First-principles data

monoclinic silver fluorosulfate (AgSO3F) in P2_1, C on the O site, site 2a at 0.49 0.76 0.25; r²SCAN with HSE06 band edges; transition level above valence band (+1/0): 0.97 eV; transition level below conduction band (+1/0): 3.42 eV; transition level above valence band (0/-1): 2.56 eV; transition level below conduction band (0/-1): 1.83 eV; transition level above valence band (-1/-2): 3.61 eV; transition level below conduction band (-1/-2): 0.79 eV
monoclinic Y3LuO6 in C2, Cl on the O site, site 4c at 0.14 0.38 0.26; hybrid DFT (HSE06) (remark: further charges may be stable); transition level above valence band (+1/0): 4.90 eV; transition level below conduction band (+1/0): 0.69 eV
InGeS3 in P-31m, In vacancy; r²SCAN+rVV10 with HSE06 band edges (remark: further charges may be stable); transition level above valence band (0/-2): 0.96 eV; transition level below conduction band (0/-2): 0.95 eV; transition level above valence band (-2/-3): 1.49 eV; transition level below conduction band (-2/-3): 0.42 eV
orthorhombic Ge5Te4S in Imm2, S vacancy; hybrid DFT (HSE06) (remark: further charges may be stable); transition level above valence band (0/-1): 0.00 eV; transition level below conduction band (0/-1): 0.55 eV; transition level above valence band (-1/-2): 0.00 eV; transition level below conduction band (-1/-2): 0.55 eV